DFT results

DFT-r2SCAN predicts that Sc2AuGe [P21/m] has a DOS at the Fermi level (SOC included) of 0.64 per eV per atom.